First-principles data

Experiment gives LiInSe2 (orthorhombic, Pna21) a band gap of 2.86 eV (direct). At the G0W0 with the Wannier-Mott model (from r²SCAN) level, chalcopyrite LiInSe₂ (space group #122) (remark: with the binding by the Wannier-Mott model) shows a calculated optical bandgap at the G0W0/BSE level of 3.02 eV and a lowest zero-momentum exciton energy EX (G0W0/BSE) of 3.02 eV.